| compound | space group | system | functional | strain energy [meV per atom] | mean in-plane stress σ_∥ (positive = tensile) [GPa] |
|---|---|---|---|---|---|
| ZrSn2S5Se | P3m1 | (0001) plane strained biaxially by -1.6% | LDA | 5.863 | -2.765 |